Computed values

| Crystal | Space group | Theory | Remark | Result |
|---|---|---|---|---|
| CsTmS2 | R-3m | SevenNet-l3i5 (machine-learned potential) | - | volume of the unit cell (hexagonal axes) 343.8 Å³; number of atoms in the cell 12; volume per atom 28.65 Å³ |
| geversite (PtSb2) | - | DFT (PBE) | - | volume of the unit cell 281.4 Å³; number of formula units Z 4 |
| InGa2AlSb4 | I-4 | r2SCAN meta-GGA | - | volume of the unit cell 488.1 Å³; number of formula units Z 2 |
| MgHf3As4 | Pm-3m | DFT (PBEsol) | - | volume of the unit cell (Z = 1) 155.8 Å³ |
| KNa2SbO4 | I-42m | DFT (PBEsol) | - | volume of the unit cell 261.8 Å³; number of atoms in the cell 16; volume per atom 16.36 Å³ |
| V3Mn | R-3m | r2SCAN meta-GGA | - | volume of the unit cell (hexagonal axes) 155.5 Å³; number of formula units Z 3; volume per atom 12.96 Å³ |
| InAl3As4 | R3m | DFT (PBE) | - | volume of the unit cell (hexagonal axes) 599.0 Å³; number of formula units Z 3 |
| Sr3SnCl8 | I4/mmm | r²SCAN+rVV10 | - | volume of the unit cell (Z = 2) 664.8 Å³; volume per atom 27.70 Å³ |
| CaY3H8 | Pm-3m | r2SCAN meta-GGA | - | volume of the unit cell 144.0 Å³; number of formula units Z 1; volume per atom 12.00 Å³ |
| BaTiP2O8 | P-3m1 | HSE06 hybrid DFT | - | volume of the unit cell 170.4 Å³; number of formula units Z 1 |
| CuNi3Zn4 | I4/mmm | DFT (PBEsol) | - | volume of the unit cell (Z = 2) 187.3 Å³ |
| Ti3Si | P4_2/n | MACE-MPA-0 (machine-learned potential) | - | volume of the unit cell 519.0 Å³; number of atoms in the cell 32 |
| orthorhombic K3SbS4 | - | HSE06+D3 | - | volume of the unit cell (Z = 4) 868.2 Å³ |
| SnGe3 | R3m | GFN1-xTB (tight binding) | - | volume of the unit cell (hexagonal axes) 314.3 Å³; number of formula units Z 3 |
| tetragonal SrRuO3 | I4/mcm | r2SCAN meta-GGA | doubtful | volume of the unit cell 242.6 Å³; number of atoms in the cell 20; volume per atom 12.13 Å³ |
| SrHCl | P4/nmm | HSE06 hybrid DFT | - | volume of the unit cell 118.1 Å³; number of formula units Z 2 |